With r2SCAN+rVV10, we obtain for orthorhombic BaSrMnS3 (Pnma, No. 62) a conduction-band density-of-states effective mass of 0.71 m0, a NC (300 K) of 1.5e+19 cm^-3, a spacing of the two lowest conduction bands in the spin channel of the CBM of 0.06 eV, a valence-band hole effective mass of 4.7 m0, a valence-band density-of-states effective mass of 4.3 m0 and a valence-band effective DOS at 300 K of 2.2e+20 cm^-3.
Calculations on triclinic C13H15Cl2NO2 (P-1, No. 2) with r2SCAN+rVV10 yield a conduction-band density-of-states effective mass of 4.4 m0, a NC (300 K) of 2.3e+20 cm^-3, an E_CB2 − E_CB1 of 0.40 eV, a valence-band hole effective mass of 11 m0, a valence-band density-of-states effective mass of 9.1 m0 and a valence-band effective DOS at 300 K of 6.9e+20 cm^-3.
Calculations on RbKNa2I4 (P2/m) with r2SCAN+rVV10 yield a conduction-band density-of-states effective mass of 0.31 m0, a NC (300 K) of 4.4e+18 cm^-3, an E_CB2 − E_CB1 of 0.86 eV, a valence-band hole effective mass of 2.5 m0, a valence-band density-of-states effective mass of 4.5 m0 and a valence-band effective DOS at 300 K of 2.4e+20 cm^-3.
With DFT (r2SCAN), we obtain for orthorhombic SrAmO4 (Pbcm, No. 57) a conduction-band density-of-states effective mass of 3.1 m0, a NC (300 K) of 1.3e+20 cm^-3, a spacing of the two lowest conduction bands in the spin channel of the CBM of 0.00 eV, an absolute energy difference between the majority- and minority-spin conduction band edges of 1.41 eV, a valence-band hole effective mass of 3.8 m0 and a valence-band density-of-states effective mass of 2.5 m0.
Calculations on orthorhombic BaSe3 (Cmcm, No. 63) with r2SCAN+rVV10 yield a conduction-band density-of-states effective mass of 0.25 m0, a NC (300 K) of 3.1e+18 cm^-3, an E_CB2 − E_CB1 of 0.70 eV, a valence-band hole effective mass of 0.40 m0, a valence-band density-of-states effective mass of 0.53 m0 and a valence-band effective DOS at 300 K of 9.7e+18 cm^-3.
Calculations on triclinic C6S4I4 (P-1, No. 2) with r2SCAN+rVV10 yield a conduction-band density-of-states effective mass of 4.2 m0, a NC (300 K) of 2.2e+20 cm^-3, an E_CB2 − E_CB1 of 0.07 eV, a valence-band hole effective mass of 3.2 m0, a valence-band density-of-states effective mass of 4.0 m0 and a valence-band effective DOS at 300 K of 2e+20 cm^-3.
With r2SCAN+rVV10, we obtain for monoclinic UCl3·6H2O (P2/c, No. 13) a conduction-band density-of-states effective mass of 0.35 m0, a NC (300 K) of 5.3e+18 cm^-3, a spacing of the two lowest conduction bands in the spin channel of the CBM of 0.12 eV, an absolute energy difference between the majority- and minority-spin conduction band edges of 0.09 eV, a valence-band density-of-states effective mass of 29 m0 and a valence-band effective DOS at 300 K of 4e+21 cm^-3.
Calculations on monoclinic Cs5ClF4 (C2/m, No. 12) with r2SCAN+rVV10 yield a conduction-band density-of-states effective mass of 0.55 m0, a NC (300 K) of 1e+19 cm^-3, an E_CB2 − E_CB1 of 0.64 eV, a valence-band hole effective mass of 7.9 m0, a valence-band density-of-states effective mass of 12 m0 and a valence-band effective DOS at 300 K of 1e+21 cm^-3.
With DFT (r2SCAN), we obtain for trigonal KGeIO6 (P312, No. 149) a conduction-band density-of-states effective mass of 0.69 m0, a NC (300 K) of 1.4e+19 cm^-3, an E_CB2 − E_CB1 of 3.23 eV, a valence-band hole effective mass of 19 m0, a valence-band density-of-states effective mass of 34 m0 and a valence-band effective DOS at 300 K of 4.9e+21 cm^-3.
Calculations on monoclinic C8H5NiS5 (P21, No. 4) with r2SCAN+rVV10 yield a conduction-band density-of-states effective mass of 9.3 m0, a NC (300 K) of 7.1e+20 cm^-3, a spacing of the two lowest conduction bands in the spin channel of the CBM of 0.00 eV, a valence-band hole effective mass of 7.4 m0, a valence-band density-of-states effective mass of 7.8 m0 and a valence-band effective DOS at 300 K of 5.5e+20 cm^-3.
With DFT (r2SCAN), we obtain for monoclinic HfGe2O6 (C2/c, No. 15) a conduction-band density-of-states effective mass of 0.57 m0, a NC (300 K) of 1.1e+19 cm^-3, an E_CB2 − E_CB1 of 1.57 eV, a valence-band hole effective mass of 3.6 m0, a valence-band density-of-states effective mass of 5.3 m0 and a valence-band effective DOS at 300 K of 3.1e+20 cm^-3.
Calculations on Tl2MnAcCl8 (P-1) with r2SCAN+U+rVV10 yield a conduction-band density-of-states effective mass of 6.0 m0, a NC (300 K) of 3.7e+20 cm^-3, a spacing of the two lowest conduction bands in the spin channel of the CBM of 2.42 eV, a valence-band hole effective mass of 3.4 m0, a valence-band density-of-states effective mass of 4.6 m0 and a valence-band effective DOS at 300 K of 2.5e+20 cm^-3.